formula & symmetry & functional & result \\
\hline
Rb2ZnBr4 & Pnma & r2SCAN+rVV10 & mass per unit volume 3.87 g/cm3 \\
hexagonal ScZr$_8$O$_9$ & P$\bar{6}$, #174 & DFT (r2SCAN) & mass per unit volume 6.64 g/cm3; energy above the lowest-energy combination of other phases 22 meV per atom; cohesion energy 7.10 eV per atom; N(E$_F$) 0.16 per eV per atom \\